Computed values

MACE-MPA-0 (machine-learned potential) run on In3Al2P2Bi3 in R3m finished: unit cell volume (hexagonal axes) = 929.6 Å³, number of atoms in the cell = 30
DFT-PBE run on tetragonal Pt2Si finished: unit cell volume = 95.20 Å³, number of atoms in the cell = 6
MACE-MPA-0 (machine-learned potential) run on L10 NiZn in P4/mmm finished: unit cell volume (2 atoms) = 24.20 Å³
PET-OMat-S (machine-learned potential) run on IrCoNi2Al4 in Pmmm finished: unit cell volume (Z = 1) = 99.80 Å³
r²SCAN+D3(BJ) run on Ti3S2Se2Te2 in P3m1 finished: unit cell volume = 209.2 Å³, number of atoms in the cell = 9
DFT-r2SCAN run on Na2Sr2Pd in I4/mmm finished: unit cell volume = 359.6 Å³, number of atoms in the cell = 10
DFT-r2SCAN run on Ti4Ru6Bi2SbAs in Cm finished: unit cell volume = 474.3 Å³, number of formula units Z = 2
DFT-r2SCAN run on CeRhAuSi in Cmcm finished: unit cell volume (Z = 4) = 316.5 Å³, volume per atom = 19.78 Å³
DFT-PBEsol run on InGaS2Te in Cc finished: unit cell volume (20 atoms) = 562.6 Å³
PET-MAD-S 1.6 (machine-learned potential) run on cubic Ti3Sb finished: unit cell volume = 140.6 Å³, number of atoms in the cell = 8, volume per atom = 17.58 Å³
MACE-MPA-0 (machine-learned potential) run on SnSiO4 in P21 finished: unit cell volume (12 atoms) = 215.3 Å³
MACE-MPA-0 (machine-learned potential) run on Si7C in P-43m finished: unit cell volume = 138.6 Å³, number of atoms in the cell = 8, volume per atom = 17.33 Å³
DFT-r2SCAN run on BaErCd4 in P6/mmm finished: unit cell volume (Z = 1) = 172.7 Å³, volume per atom = 28.78 Å³
DFT (LDA) run on NiAgBi4 in P4/mmm finished: unit cell volume = 152.2 Å³, number of formula units Z = 1, volume per atom = 25.37 Å³
PET-MAD-S 1.6 (machine-learned potential) run on In4N3P in Cm finished: unit cell volume (16 atoms) = 284.4 Å³
rVV10 run on MnMoO4 in C2/c (remark: not the ground state) finished: unit cell volume (Z = 4) = 290.7 Å³, volume per atom = 12.11 Å³
DFT-r2SCAN run on Pb2Hg3SnS6 in P3m1 finished: unit cell volume = 280.1 Å³, number of atoms in the cell = 12
DFT-PBEsol run on La3Cu3Bi4 in I-43d finished: unit cell volume (40 atoms) = 985.1 Å³, volume per atom = 24.63 Å³
DFT-r2SCAN run on Co3Rh2Pt in Cmcm finished: unit cell volume (Z = 4) = 309.6 Å³, volume per atom = 12.90 Å³
Tersoff (force field) run on BC8 Ge finished: unit cell volume (16 atoms) = 335.6 Å³, volume per atom = 20.98 Å³
r²SCAN+U run on Tl2CuCoF6 in I4/mmm finished: unit cell volume (20 atoms) = 281.2 Å³
DFT (LDA) run on SrZrO2Se in P4/mmm finished: unit cell volume = 90.36 Å³, number of atoms in the cell = 5, volume per atom = 18.07 Å³
DFT-r2SCAN run on La2ZnGa7 in P-4m2 finished: unit cell volume = 201.1 Å³, number of atoms in the cell = 10
GAM run on MgHf3N4 in Pm-3m finished: unit cell volume = 91.45 Å³, number of atoms in the cell = 8, volume per atom = 11.43 Å³